Simulation summary

According to r²SCAN+U, monoclinic NiP2O6 [C2/c] has a Pugh ratio (K/G) of 1.64, a P-wave velocity V_P of 7.09 km/s, a transverse acoustic velocity of 4.11 km/s, a mean acoustic wave velocity of 4.56 km/s, a θ_D of 609 K and a glass limit of κ_lat of 1.7 W/mK.
According to DFT (r2SCAN), cubic CuAlCr4Se8 [F-43m] has a Pugh ratio (K/G) of 2.08, a P-wave velocity V_P of 4.95 km/s, a transverse acoustic velocity of 2.68 km/s, a mean acoustic wave velocity of 2.99 km/s, a θ_D of 325 K and a glass limit of κ_lat of 0.76 W/mK.
At the r²SCAN+rVV10 level, monoclinic BaLaAgTe3 [P2_1/m] shows a Pugh ratio (K/G) of 1.90, a P-wave velocity V_P of 3.16 km/s, a transverse acoustic velocity of 1.75 km/s, a mean acoustic wave velocity of 1.95 km/s, a θ_D of 177 K and a glass limit of κ_lat of 0.34 W/mK.
According to r²SCAN+rVV10, triclinic GaTeSe2 [P1] has a Pugh ratio (K/G) of 1.86, a P-wave velocity V_P of 2.51 km/s, a transverse acoustic velocity of 1.40 km/s, a mean acoustic wave velocity of 1.56 km/s, a θ_D of 150 K and a glass limit of κ_lat of 0.31 W/mK.
At the DFT (r2SCAN) level, orthorhombic RhNbO4 [Cmmm] shows a Pugh ratio (K/G) of 3.34, a P-wave velocity V_P of 7.33 km/s, a transverse acoustic velocity of 3.39 km/s, a mean acoustic wave velocity of 3.82 km/s, a θ_D of 509 K and a glass limit of κ_lat of 1.6 W/mK.
At the DFT (r2SCAN) level, tetragonal Rh2Pt3 [I4/mmm] (remark: metallic, and in good metals electrons carry most of the heat) shows a Pugh ratio (K/G) of 2.52, a P-wave velocity V_P of 4.74 km/s, a transverse acoustic velocity of 2.41 km/s, a mean acoustic wave velocity of 2.70 km/s, a θ_D of 328 K and a glass limit of κ_lat of 0.89 W/mK.
According to DFT (r2SCAN), rhombohedral Cu3FeS8 [R-3] (remark: metallic, and in good metals electrons carry most of the heat) has a Pugh ratio (K/G) of 1.79, a P-wave velocity V_P of 6.25 km/s, a transverse acoustic velocity of 3.54 km/s, a mean acoustic wave velocity of 3.94 km/s, a θ_D of 472 K and a glass limit of κ_lat of 1.2 W/mK.
At the DFT (r2SCAN) level, MoFeNiRh [I-4m2] (remark: metallic, and in good metals electrons carry most of the heat) shows a Pugh ratio (K/G) of 2.23, a P-wave velocity V_P of 6.11 km/s, a transverse acoustic velocity of 3.24 km/s, a mean acoustic wave velocity of 3.62 km/s, a θ_D of 459 K and a glass limit of κ_lat of 1.3 W/mK.
At the r²SCAN+rVV10 level, rhombohedral La3Y3ScSe8 [R-3m] (remark: metallic, and in good metals electrons carry most of the heat) shows a Pugh ratio (K/G) of 1.84, a P-wave velocity V_P of 4.67 km/s, a transverse acoustic velocity of 2.62 km/s, a mean acoustic wave velocity of 2.92 km/s, a θ_D of 290 K and a glass limit of κ_lat of 0.62 W/mK.
According to DFT (r2SCAN), cubic NbWFe4 [F-43m] (remark: metallic, and in good metals electrons carry most of the heat) has a Pugh ratio (K/G) of 1.80, a P-wave velocity V_P of 5.83 km/s, a transverse acoustic velocity of 3.29 km/s, a mean acoustic wave velocity of 3.66 km/s, a θ_D of 461 K and a glass limit of κ_lat of 1.2 W/mK.
At the DFT (r2SCAN) level, tetragonal ordered MgGa4.5Al0.5 [P4/mmm] (remark: metallic, and in good metals electrons carry most of the heat) shows a Pugh ratio (K/G) of 4.59, a P-wave velocity V_P of 3.75 km/s, a transverse acoustic velocity of 1.54 km/s, a mean acoustic wave velocity of 1.74 km/s, a θ_D of 199 K and a glass limit of κ_lat of 0.56 W/mK.
At the DFT (r2SCAN) level, triclinic Ag3V4O12 [P1] shows a Pugh ratio (K/G) of 3.08, a P-wave velocity V_P of 4.55 km/s, a transverse acoustic velocity of 2.16 km/s, a mean acoustic wave velocity of 2.43 km/s, a θ_D of 310 K and a glass limit of κ_lat of 0.90 W/mK.
According to DFT (r2SCAN), cubic ScPdPtSn [F-43m] (remark: metallic, and in good metals electrons carry most of the heat) has a Pugh ratio (K/G) of 4.82, a P-wave velocity V_P of 4.17 km/s, a transverse acoustic velocity of 1.68 km/s, a mean acoustic wave velocity of 1.90 km/s, a θ_D of 218 K and a glass limit of κ_lat of 0.62 W/mK.
At the r²SCAN+rVV10 level, tetragonal RbLiCdS2 [I-4m2] shows a Pugh ratio (K/G) of 1.82, a P-wave velocity V_P of 3.72 km/s, a transverse acoustic velocity of 2.10 km/s, a mean acoustic wave velocity of 2.33 km/s, a θ_D of 241 K and a glass limit of κ_lat of 0.53 W/mK.
According to DFT (r2SCAN), orthorhombic SrAgIn2 [Cmcm] (remark: metallic, and in good metals electrons carry most of the heat) has a Pugh ratio (K/G) of 1.91, a P-wave velocity V_P of 3.45 km/s, a transverse acoustic velocity of 1.92 km/s, a mean acoustic wave velocity of 2.14 km/s, a θ_D of 215 K and a glass limit of κ_lat of 0.46 W/mK.
According to DFT (r2SCAN), orthorhombic NiIrSi2 [Pmc2_1] (remark: metallic, and in good metals electrons carry most of the heat) has a Pugh ratio (K/G) of 2.19, a P-wave velocity V_P of 5.78 km/s, a transverse acoustic velocity of 3.08 km/s, a mean acoustic wave velocity of 3.44 km/s, a θ_D of 434 K and a glass limit of κ_lat of 1.2 W/mK.